Simulation summary

| Formula | Symmetry | Functional | Remark | Result |
|---|---|---|---|---|
| tetragonal Al₃Rh₂Ta | P4/mmm, tetragonal | HSE06 | - | cell volume (Z = 1) 85.31 Å³ |
| orthorhombic AlGaAsSb | Pmm2, orthorhombic | PBEsol | - | unit cell volume 105.0 Å³; number of atoms in the cell 4; volume per atom 26.26 Å³ |
| trigonal Al₂Co | P3̄m1, trigonal | CHGNet 0.3.0 (machine-learned potential) | - | volume of the unit cell (3 atoms) 40.74 Å³; volume per atom 13.58 Å³ |
| monoclinic Y₂TiAs₄F₃₀ | C2/m, monoclinic | r2SCAN | - | cell volume V 1061 Å³; number of formula units Z 2; volume per atom 14.34 Å³ |
| trigonal AgKBr₂ | P3̄m1, trigonal | LDA | - | unit cell volume (4 atoms) 106.7 Å³ |
| monoclinic Ni₂Hf₃SiGe₃ | Cm, monoclinic | PET-OMat-S (machine-learned potential) | - | volume of the conventional unit cell 287.2 Å³; number of atoms in the cell 18 |
| hexagonal InZnMo₄C₂ | P6̄m2, hexagonal | PBEsol | - | conventional cell volume (Z = 1) 109.0 Å³ |
| MgSiO3 | Cm | SevenNet-l3i5 (machine-learned potential) | doubtful: it relaxed to a cell whose proportions differ from the given one's by over 8% | conventional cell volume (20 atoms) 211.7 Å³ |
| tetragonal Mo₇Nb | P4/mmm, tetragonal | PET-OMat-S (machine-learned potential) | - | volume of the unit cell 128.5 Å³; number of formula units Z 1 |
| orthorhombic Cd₂LiCsTe₃ | Pmm2, orthorhombic | r2SCAN | - | cell volume (Z = 1) 245.4 Å³ |
| orthorhombic Al₃InP₃As | Pmm2, orthorhombic | PBEsol | - | volume of the unit cell 177.4 Å³; number of atoms in the cell 8 |
| cubic chromium(III) hydride | Pm3̄m, cubic | r2SCAN | - | unit-cell volume (Z = 1) 21.34 Å³; volume per atom 5.334 Å³ |
| trigonal GeSn₁₁ | P31m, trigonal | PET-OMAD-S (machine-learned potential) | - | unit-cell volume (12 atoms) 404.2 Å³ |
| tetragonal InFe₂Ti₃ | P4/mmm, tetragonal | MACE-MPA-0 (machine-learned potential) | - | unit cell volume 90.64 Å³; number of atoms in the cell 6; volume per atom 15.11 Å³ |
| hexagonal ZrScN | P6̄m2, hexagonal | PET-MAD-S 1.6 (machine-learned potential) | - | cell volume V (6 atoms) 94.77 Å³ |
| trigonal Hg₄STe₃ | P3m1, trigonal | PBEsol | - | unit-cell volume 259.0 Å³; number of atoms in the cell 8 |
| NiCo6Ag | P4/mmm | r2SCAN | - | conventional cell volume (8 atoms) 93.27 Å³; volume per atom 11.66 Å³ |
| Hg4N2ICl | P63/mmc | r2SCAN | - | unit-cell volume (16 atoms) 438.5 Å³ |
| monoclinic ZnCuSe₂ | Cm, monoclinic | r2SCAN | - | cell volume V (16 atoms) 342.6 Å³ |
| orthorhombic Sn₄Au | Ccce, orthorhombic | LDA | - | unit cell volume 484.9 Å³; number of atoms in the cell 20; volume per atom 24.25 Å³ |
| trigonal BiBaKF₆ | P3, trigonal | HSE06 | - | conventional cell volume 153.1 Å³; number of atoms in the cell 9; volume per atom 17.01 Å³ |
| TlFeSe2 | C2/m | r2SCAN | - | unit cell volume 435.0 Å³; number of formula units Z 4 |
| orthorhombic CuRhRuNb | Pmmm, orthorhombic | r2SCAN | - | unit-cell volume 56.12 Å³; number of atoms in the cell 4; volume per atom 14.03 Å³ |
| LaWO4 | C2/c | PBEsol | - | unit cell volume 321.0 Å³; number of atoms in the cell 24 |
| hexagonal molybdenum mononitride | P6₃/mmc, hexagonal | LDA | - | cell volume V (Z = 4) 77.16 Å³ |
| orthorhombic Sn₄Cu | Ccce, orthorhombic | PBEsol | - | volume of the unit cell 466.9 Å³; number of atoms in the cell 20; volume per atom 23.35 Å³ |
| rhombohedral barium hexafluoronickelate(IV) | R3̄m, rhombohedral | r2SCAN+U | - | unit cell volume (hexagonal axes, Z = 3) 323.3 Å³; volume per atom 13.47 Å³ |
| orthorhombic Hg₄MgS₂Se₃ | Imm2, orthorhombic | PBEsol | doubtful: it relaxed to a cell whose proportions differ from the given one's by over 8% | volume of the unit cell 539.9 Å³; number of formula units Z 2 |
| orthorhombic BiAgNa₂ | Cmcm, orthorhombic | r2SCAN+rVV10 | - | unit cell volume 428.5 Å³; number of atoms in the cell 16 |
| monoclinic Ni₆Sr₅C₄ | C2/m, monoclinic | r2SCAN | - | conventional cell volume 547.8 Å³; number of atoms in the cell 30 |
| orthorhombic PdRb₂O₂ | Immm, orthorhombic | PBEsol | - | unit-cell volume 174.8 Å³; number of atoms in the cell 10 |
| In3AlP4 | Cm | PET-MAD-S 1.6 (machine-learned potential) | - | conventional cell volume (16 atoms) 389.3 Å³ |